formula & symmetry & functional & unit cell volume [Å³] & number of formula units Z & volume per atom [Å³] \\
\hline
Al$_2$Ta & I4/mmm, No. 139 & DFT (PBEsol) & 98.17 & 2 & 16.36 \\